First-principles data

An Al–H defect pair (Al_Ga–Hᵢ) in InGaZnO₄ (IGZO) in P2/m (an ordered alloy) was studied in HSE06, where its spin magnetic moment in the +1 charge state equals 0 Bohr magnetons.
Within r2SCAN, C2 Rh1 Se1 Ti4 in P-6m2 is found to have a ħω_p (intraband, unscreened) of 3.09 eV, an unscreened plasma energy (minimum over polarisation directions) of 1.87 eV, a lowest-energy plasmon of 20.58 eV, an opaque-surface solar absorptance α_sol of 45 %, a visible light transmittance of a 10 nm film of 25 % and a hyperbolic bandwidth of 0.00 eV.
Pb₂Sb₂O₇ (lead antimonate) in Ima2 was studied in r2SCAN, where its vib. free energy (50 K) equals 58 meV/atom, its vib. free energy (100 K) equals 56 meV/atom, its vib. free energy (200 K) equals 43 meV/atom, its vib. free energy (298 K) equals 22 meV/atom, its vib. free energy (600 K) equals -80 meV/atom and its vib. free energy (1000 K) equals -272 meV/atom.
Within r²SCAN+rVV10, Pbca ZnSb(001) on 6H SiC(10-10) is found to have a shortest interatomic distance across the interface of 2.00 angstrom.